Calculated properties

compound & symmetry & method & remark & result \\
\hline
CaCo3(CO3)4 & P1 & r2SCAN+U & - & energy above hull 23 meV/atom; density 3.68 g/cm³ \\
amorphous Ge-S-Se (37 at.% S and 14 at.% Se, balance Ge) & - & r2SCAN+rVV10 & a learned potential made the glass & density 3.964 g/cm³; Young's modulus 32.613 GPa; mean coordination 2.967; mean bond length 2.399 Å; formation energy -0.156 eV/atom \\